First-principles data

1. hexagonal HoMnO₃ (space group P6₃cm): PBE+U conventional cell volume 382.5 Å³, number of formula units Z 6
2. tetragonal BaMnRhP₂ (space group I4̄m2): GGA-PBEsol conventional cell volume 185.1 Å³, number of atoms in the cell 10, volume per atom 18.51 Å³
3. monoclinic InSb₃Se₂Te₄ (space group Pm): PBE+D3(BJ) conventional cell volume (10 atoms) 291.8 Å³
4. Ga4As3P (space group P-43m): WC conventional cell volume 180.4 Å³, number of formula units Z 1
5. monoclinic ScMo₃Mn₈Al₆C₆ (space group Cm): r²SCAN conventional cell volume 578.4 Å³, number of atoms in the cell 48, volume per atom 12.05 Å³
6. cubic MoNiSi (space group F4̄3m): GGA-PBE conventional cell volume 176.0 Å³, number of formula units Z 4
7. MoAs (space group P-6m2): PET-OMAD-S (machine-learned potential) conventional cell volume (2 atoms) 31.47 Å³
8. Sr2YScAg2S2Se4 (space group C2/m): r²SCAN conventional cell volume 573.1 Å³, number of atoms in the cell 24
9. rhombohedral RuNi₃Co₃Al (space group R3m): GGA-PBEsol conventional cell volume (hexagonal axes) 268.7 Å³, number of formula units Z 3
10. triclinic Mg₂Hg₄Se₃S₃ (space group P1): PET-OMat-S (machine-learned potential) conventional cell volume 328.7 Å³, number of formula units Z 1
11. tetragonal Nd₂GeS (space group P4/mmm): r2SCAN+rVV10 conventional cell volume (Z = 1) 103.2 Å³
12. hexagonal Nb₃SbS₆ (space group P6₃/mcm): r2SCAN+rVV10 conventional cell volume (20 atoms) 397.2 Å³, volume per atom 19.86 Å³
13. orthorhombic Mg₃ReN₄ (space group Pmn2₁): r²SCAN conventional cell volume (16 atoms) 205.8 Å³
14. Ca6GaAl (space group I4/mmm): MACE-MPA-0 (machine-learned potential) conventional cell volume (16 atoms) 534.9 Å³, volume per atom 33.43 Å³
15. InGa5P4As2 (space group P3m1): GFN1-xTB (tight binding) conventional cell volume (12 atoms) 279.0 Å³
16. monoclinic Au₂CdSiSe₃Te (space group Cm): GGA-PBEsol conventional cell volume (16 atoms) 412.0 Å³
17. antifluorite K₂S: LDA conventional cell volume (Z = 4) 373.6 Å³
18. tetragonal CsAlTe₂ (space group I4/mcm): GGA-PBEsol conventional cell volume (16 atoms) 571.2 Å³, volume per atom 35.70 Å³
19. ZrS2 (space group Fd-3m): HSE conventional cell volume (48 atoms) 1138 Å³, volume per atom 23.71 Å³
20. orthorhombic MgZnO₂ (space group Cmmm): PET-OMAD-S (machine-learned potential) conventional cell volume 198.2 Å³, number of atoms in the cell 16
21. rutile SnO₂: LDA conventional cell volume (6 atoms) 70.34 Å³
22. rhombohedral Si₇C₆Ge (space group R3m): r2SCAN+rVV10 conventional cell volume (hexagonal axes) 507.2 Å³, number of formula units Z 3
23. CrNbVN3 (space group P-6): GGA-PBE conventional cell volume (Z = 1) 60.59 Å³
24. cubic Mn₄Rh₈AlSi₃ (space group Pm3̄m): SevenNet-0 (machine-learned potential) conventional cell volume (16 atoms) 217.5 Å³